{"formula": "CuPt", "sg": "P4/mmm", "xc": "MACE-MPA-0 (machine-learned potential)", "conventional cell volume [Å³]": 27.69, "number of formula units Z": 1, "volume per atom [Å³]": 13.85}